First-principles data

Sr2MgGe2O7 [P-421m] | derived from HSE06, and from the Bethe-Salpeter equation (on r2SCAN's bands, from G0W0's gap), with any spin-orbit correction | photon energy of the first bright exciton, with its try's spin-orbit shift 5.96 eV